According to DFT (r2SCAN), PbSiGe2 in No. 12 ([010] axis strained uniaxially by +3%) has a longest Si–X distance (X = first-shell neighbor) of 2.689 angstrom and a mean lateral strain ε_lat of -0.719 %.
At the DFT (r2SCAN) level, Sn4PbGeSi2 in No. 8 (ε_biax = -1.5% in the (001) plane) shows a longest Si–X distance (X = first-shell neighbor) of 2.663 angstrom and a (001) out-of-plane strain of 1.167 %.